IrCuAg [P4/nmm] by DFT-r2SCAN -> conventional cell volume 85.98 Å³, number of atoms in the cell 6
La2CoAuC [P4/mmm] by DFT-PBEsol -> volume of the conventional unit cell (Z = 1) 101.2 Å³
BaCaSiO4 [I-4] by DFT-r2SCAN -> conventional cell volume (Z = 2) 234.9 Å³
Sr2Pt2Cd [Immm] by DFT-PBEsol -> unit-cell volume (10 atoms) 242.2 Å³